| formula | space group | functional | result |
|---|---|---|---|
| AuSi<sub>4</sub>Sb<sub>2</sub> | No. 12 | HSE06 | unit cell volume (14 atoms) 300.6 Å³ |
| ZnCa<sub>5</sub>O<sub>6</sub> | No. 12 | r2SCAN | unit cell volume 313.7 Å³; number of formula units Z 2 |